{"compound": "Hf3S2", "space_group": "I4/mmm", "method": "r²SCAN+D3(BJ)", "unit cell volume [Å³]": 184.1, "number of atoms in the cell": 10}
{"compound": "Y3Sc4InN8", "space_group": "Pm", "method": "MACE-MPA-0 (machine-learned potential)", "unit cell volume (Z = 1) [Å³]": 207.1, "volume per atom [Å³]": 12.94}
{"compound": "Cr2RuSb6", "space_group": "P2_1/c", "method": "r²SCAN+rVV10", "unit cell volume (Z = 2) [Å³]": 400.3}
{"compound": "Ru2C", "space_group": "Pnnm", "method": "DFT-LDA", "unit cell volume [Å³]": 66.26, "number of atoms in the cell": 6}